{"compound": "β-ZrNCl", "method": "r²SCAN+D4 with independent particles and r²SCAN+D4's gap, where absorption reaches 1 per μm", "remark": "by direct transitions alone, 1.03 eV above the indirect gap", "photon energy at which the absorption coefficient reaches 1 μm⁻¹ [eV]": 3.11}
{"compound": "MgIn2Se4", "space_group": "P21/m", "system": "gap: HSE06, wavelength: 1550, thickness: 500", "method": "r²SCAN with independent particles and HSE06's gap, where absorption reaches 1 per μm", "photon energy at which the absorption coefficient reaches 1 μm⁻¹ [eV]": 2.01}